- PbFCl-type barium hydride chloride, temp. 300 K: r2SCAN a-axis lattice thermal conductivity of a single 100 nm grain 3.1 W/mK, lattice thermal conductivity κL of an individual 100 nm crystallite along the b axis 3.1 W/mK, intragranular κ_lat along the c axis (grain size 100 nm) 1.9 W/mK
- CeHf₃N₄ (R3̄m, No. 166): r2SCAN Ce 5d projected DOS at the Fermi level (states/eV per Ce atom) 0.46, Ce 4f projected DOS at the Fermi level (states/eV per Ce atom) 1.24, Hf 5d projected DOS at the Fermi level (states/eV per Hf atom) 0.33, N 2p projected DOS at the Fermi level (states/eV per N atom) 0.068